We ran r2SCAN on neodymium sulfide (NdS2) in P2_1/c, #14 and found that its elastic modulus c44 is 56.6 GPa, its elastic modulus c55 is 36.4 GPa, its elastic modulus c66 is 37.5 GPa, its elastic modulus c15 is 0.8 GPa, its elastic modulus c25 is 4.1 GPa and its elastic modulus c35 is 8.1 GPa. We ran r2SCAN+rVV10 on Ca8N5 in F-43m and found that its crystallographic density Dx is 2.47 g/cc, its formation energy ΔEcp relative to the most competing phases is 47 meV per atom, its E_coh is 4.14 eV/atom and its density of states at the Fermi level is 0.02 per eV per atom.